Task: estimate the r2SCAN result for RaRhCuH6 [P213].
Answer: net magnetic moment 0.00 μB per formula unit